DFT results

At the r2SCAN+rVV10 level, a film of cubic copper(I) bromide (110) on tetragonal zinc germanium arsenide (110) (remark: this method missed its lab check) shows a valence band offset (CuBr relative to ZnGeAs2) of 0.19 eV and a conduction band offset (CuBr relative to ZnGeAs2) of 0.46 eV. At the HSE level, BeP2 [P21/c] (at 5 GPa) (remark: doubtful) shows a me* of 0.39 m_0.